DFT results

OI-HfO2, C_{O}, Wyckoff position 8c at (0.13, 0.71, 0.37), growth conditions giving the defect its lowest formation energy by r²SCAN with HSE06 band edges → energy of formation for net charge +4 with the electron chemical potential at the VBM -6.28 eV, energy of formation for net charge +3 with the electron chemical potential at the VBM -4.04 eV, energy of formation for net charge +2 with the electron chemical potential at the VBM -1.21 eV, energy of formation for net charge -1 with the electron chemical potential at the VBM 7.53 eV, energy of formation for net charge -2 with the electron chemical potential at the VBM 11.30 eV
Nb-Rh compound Nb3Rh (space group Fm-3m) by PET-OMAD-S (machine-learned potential) (remark: without LO-TO splitting) → highest Γ-point phonon frequency 217 cm⁻¹
Li-Ba-Ag-Bi compound LiBa2AgBi2 (space group P-6m2) by PET-OMAD-S+D3(BJ) (machine-learned potential) → Voigt–Reuss–Hill shear modulus 25.48 GPa, VRH-averaged elastic modulus E 62.49 GPa, c11 87.66 GPa, c12 25.74 GPa, c13 25.70 GPa, c33 39.17 GPa
Ca2ZnGa (space group P4/mmm) by r2SCAN → CIE 1976 lightness 80, redness (a*) 5, CIELAB b* 0.00, chroma in the CIE L*a*b* colour space 5
Ir-V-Ga compound Ir2VGa (space group I4/mmm) by r2SCAN → CIE 1976 lightness 80, redness (a*) 0.00, CIELAB b* -4, chroma in the CIE L*a*b* colour space 4
scandium hafnium phosphide ScHfP2 (space group I41/amd) by r2SCAN → magnitude of the Hf quadrupole coupling constant 114 MHz, maximum hafnium nuclear quadrupole resonance (NQR) frequency 24.4 MHz, V_zz(P) -0.24 ×10²¹ V/m², P quadrupolar asymmetry parameter η_Q 0.55
MgMoBr6 (space group R-3) by HSE06 → bulk elastic modulus 23 GPa
CdSe (space group Fm-3m), -1.5% uniaxial strain along [001] by WC → DOS near E_F (about ±0.2 eV) 0.316 states/eV per atom, average v_F 4.099 10⁵ m/s
FeUI6 (space group C2/m) by r²SCAN+U+rVV10 → m_h at 2° to [001] 5.7 mₑ, hole effective mass along [010] 24 mₑ
tetragonal NbPd3 (112)/orthorhombic GeS (100) interface by r²SCAN+rVV10 → d_min (film–substrate) 2.41 Å, interface dipole (ID) 0.85 eV
Ba3SiI2 (space group Fddd), (001) surface, ending in half a plane of Ba over I, from the bulk band edges by r²SCAN+rVV10 → conduction band minimum below the vacuum level 1.98 eV
cubic ZnS (110)/monoclinic Y2MoO6 (100) interface by r²SCAN+rVV10 with HSE06 band edges → valence-band edge of the film above that of the substrate 1.01 eV, conduction-band edge of the film above that of the substrate 1.08 eV
Ti-V-Al compound TiV6Al2 (space group C2/m) by r2SCAN → titanium 3d density of states at the Fermi energy per eV per titanium atom 0.36, vanadium 3d density of states at the Fermi energy per eV per vanadium atom 0.62, aluminum 3p density of states at the Fermi energy per eV per aluminum atom 0.15
YFeTeO6 (space group P-31c), at 600 K by r²SCAN+U → heat-carrier mean free path (median) 21 nm, median heat-carrier speed 3.3 km/s, median phonon lifetime (heat-carrying modes) 5.8 ps
barium calcium tantalum oxide BaCaTa2O7 (space group Immm) by r2SCAN → V_zz(Ba) -14.0 ×10²¹ V/m², Ba quadrupolar asymmetry parameter η_Q 0.40, magnitude of the Ba quadrupole coupling constant 80.1 MHz, maximum barium nuclear quadrupole resonance (NQR) frequency 41.1 MHz, V_zz(Ta) -18.7 ×10²¹ V/m², Ta quadrupolar asymmetry parameter η_Q 0.36
magnesium tin nitride MgSnN2 (space group I-42d), Va_{Mg} by HSE06 → (2+/3+) triple donor level above the valence band 0.25 eV, (2+/3+) triple donor level below the conduction band 1.93 eV, (2−/−) double acceptor level above the valence band 1.71 eV, (2−/−) double acceptor level below the conduction band 0.47 eV